crystal; method; remark; ion-clamped dielectric constant; εs
amorphous Ge20Si12As5Se63; r²SCAN+rVV10; a learned potential made the glass; 6.22; 9.44
glassy 42.6Ta2O5–21.3Ga2O3–36.1TiO2 (mol%); r²SCAN+rVV10; a learned potential made the glass; 4.23; 18.9
glassy 34.8HfO2–27ZrO2–25.8MgO–12.4Al2O3 (mol%); r²SCAN+rVV10; a learned potential made the glass; 3.88; 17.0
glassy Al0.73Hf0.27O0.702N0.622; r²SCAN+rVV10; a learned potential made the glass; 4.23; 14.6
glassy Al0.56Si0.44O1.067N0.436; r²SCAN+rVV10; a learned potential made the glass; 3.07; 7.63
glassy Si34Te66; r²SCAN+rVV10; a learned potential made the glass; 8.97; 12.3
glassy Ge31Sb16As11Se42; r²SCAN+rVV10; a learned potential made the glass; 12.5; 21.4
glassy 45.8Al2O3–47.3HfO2–6.9Ta2O5 (mol%); r²SCAN+rVV10; a learned potential made the glass; 3.49; 13.3
glassy 95In2O3–5Al2O3 (mol%); r²SCAN+rVV10; a learned potential made the glass; 4.45; 15.9
glassy AlO0.644N0.571; r²SCAN+rVV10; a learned potential made the glass; 3.55; 9.78
amorphous Al37Si34B29 oxynitride with 24% N; r²SCAN+rVV10; a learned potential made the glass; 2.75; 6.13
glassy 44.9Ta2O5–24.6HfO2–15.9GeO2–14.5SiO2 (mol%); r²SCAN+rVV10; a learned potential made the glass; 3.84; 14.1
glassy N55Si30B15 (2.854 g/cc); r²SCAN+rVV10; a learned potential made the glass; 4.19; 8.42
glassy Si27As20Te53; r²SCAN+rVV10; a learned potential made the glass; 10.1; 13.5
glassy SiO0.494N1.004; r²SCAN+rVV10; a learned potential made the glass; 3.47; 7.12
glassy 46HfO2–29ZrO2–25BaO (mol%); r²SCAN+rVV10; a learned potential made the glass; 3.96; 18.5